DFT results

compound & space group & method & result \\
\hline
ordered CdSe$_{0.5}$Te$_{0.5}$ & P-4m2, #115 & Stillinger-Weber (force field) & volume of the unit cell 122.9 Å³; number of atoms in the cell 4; volume per atom 30.73 Å³ \\
A15 AuNb$_3$ & - & PET-MAD-S 1.6 (machine-learned potential) & unit cell volume 142.6 Å³; number of formula units Z 2 \\